rhombohedral DyRbO$_2$ (R-3m) | hybrid DFT (HSE06) (remark: 4f levels left out) | calculated bandgap energy: 5.08 eV
PbCaNa2Br6 (R3, #146) | hybrid DFT (HSE06) | calculated smallest direct gap: 4.84 eV | calculated band gap with SOC: 4.00 eV | calculated min. direct gap (incl. SOC): 4.04 eV
V6NiGa (Pm-3) | DFT (r2SCAN) | magnetic moment per atom: 0.35 μ_B/atom
tetragonal InZnPd$_6$ (P4/mmm) | DFT (r2SCAN) | ΔH$_f$: -0.38 eV/atom
Y2Si2O7 (P21/m), Cl on O's site, site 4f at 0.33 0.08 0.59 | r2SCAN with HSE06 band edges (remark: further charges may be stable) | transition level (−1/+1) above E$_v$: 5.40 eV | transition level (−1/+1) below E$_c$: 1.67 eV
monoclinic Cs$_2$Co$_3$N$_{24}$ (P2$_1$/c) | DFT (r2SCAN) | n(Cs 5p) per atom summed over filled states: 6.0 | mean energy of the filled cesium 5p states measured from the valence band edge: -7.95 eV | n(Co 3d) per atom summed over filled states: 7.3 | mean energy of the filled cobalt 3d states measured from the valence band edge: -2.03 eV | n(N 2p) per atom summed over filled states: 3.3 | mean energy of the filled nitrogen 2p states measured from the valence band edge: -5.57 eV
Hg5ZnSeSTe4 (P3m1), 1 + 1 superlattice | DFT (LDA) | calculated bandgap energy: 0.00 eV
orthorhombic CuGd$_2$BaO$_5$ (Pnma) | PBE+D3 (remark: in its own antiferromagnetic order) | magnetic moment per atom: 0.00 μ_B/atom
monoclinic ordered WSe$_{0.5}$Te$_{1.5}$ (Cm), atomically thin sheet, 3-layer | rVV10 | cleavage energy: 0.49 J/m2
monoclinic C$_6$H$_{14}$CuN$_2$O$_5$ (C2/c) | r2SCAN+rVV10 | electric field gradient (EFG) V$_{zz}$ at nitrogen nuclei: -5.77 ×10²¹ V/m² | quadrupole asymmetry parameter for nitrogen: 0.55 | absolute value of the nuclear quadrupole coupling constant of nitrogen: 2.85 MHz | highest nuclear quadrupole resonance frequency of nitrogen: 2.53 MHz | electric field gradient (EFG) V$_{zz}$ at copper nuclei: -10.1 ×10²¹ V/m² | quadrupole asymmetry parameter for copper: 0.45
RbSO4F (P-1) | DFT (r2SCAN) | frequency ω of the strongest infrared-active mode: 1274 cm^-1 | integrated molar absorption coefficient of the strongest IR band: 568 km/mol | total intensity of the IR-active modes: 1849 km/mol | highest infrared-active longitudinal optical mode frequency: 1338 cm^-1
orthorhombic FeTi$_3$ (Immm) | DFT (r2SCAN) | volume dependence of the magnetic moment, ∂ln m/∂ln V: 4.49 | B: 120 GPa
orthorhombic CuLa$_2$TlS$_4$ (Cmcm) | r2SCAN+rVV10 | average net Bader charge per Tl atom: 0.66 e | average net Bader charge per La atom: 1.88 e | average net Bader charge per Cu atom: 0.45 e | average net Bader charge per S atom: -1.22 e
monoclinic Ga$_3$Al$_3$InP$_4$Sb$_3$ (Cm), +1.5% isotropic strain within the (001) plane | SevenNet-0+D3(BJ) (machine-learned potential) | lowest optical phonon frequency at Γ (imaginary shown as negative): 38.05 cm^-1
tetragonal GaAcSr$_2$O$_5$ (I4/mcm) | DFT (r2SCAN) | in-plane (ab) electron effective mass: 0.39 m_e | c-axis electron effective mass: 0.36 m_e
Ta(NH3)3F5 (P21/c) | r2SCAN+rVV10 | electron effective mass m$_n$* (density of states): 10 m_e | conduction band effective density of states N$_c$ at 300 K: 8.3e+20 cm⁻³ | energy separation between the two lowest conduction bands: 0.00 eV | effective mass (holes): 10 m_e | hole DOS effective mass: 13 m_e | valence-band effective DOS at 300 K: 1.2e+21 cm⁻³
SbAsP2 (Cm), at 600 K | r2SCAN+rVV10 | cubic-to-harmonic force ratio in percent at classical thermal displacements: 23 | percent 4-phonon contribution to τ⁻¹ of heat-carrying phonons: 16 | off-diagonal contribution to lattice thermal conductivity in percent: 1
triclinic V$_3$Mg$_2$NaO$_{10}$ (P-1) | DFT (r2SCAN) (remark: without LO-TO splitting) | highest-frequency Γ mode without LO–TO splitting: 985 cm^-1
orthorhombic C$_{18}$H$_{10}$FeN$_6$Ni (Pnnm) | hybrid DFT (HSE06) | calculated smallest direct gap: 3.38 eV | calculated band gap with SOC: 3.28 eV
cubic PdKF$_3$ (Pm-3m) | hybrid DFT (HSE06) | calculated bandgap energy: 3.60 eV
titanium silicon carbide (10-12) [P6$_3$/mmc] on top of Cu$_2$CdGeTe$_4$(001) [I-42m] | r2SCAN+rVV10 | shortest nearest-neighbor distance across the interface: 1.95 angstrom | interface dipole: -0.12 eV
C14 Mn$_2$Nb (10-10), 8.2 Å thick | DFT (r2SCAN) | E$_{vac}$ − E$_F$: 4.19 eV
tetragonal Al$_4$Ta$_2$Sc (I4/mmm) | DFT (r2SCAN) | electronic density of states N(E$_F$) with SO coupling: 0.36 per eV per atom | E$_{coh}$ with spin-orbit coupling: 5.16 eV/atom
α-Li$_3$BO$_3$ | PBE0 | ΔH$_f$: -2.34 eV/atom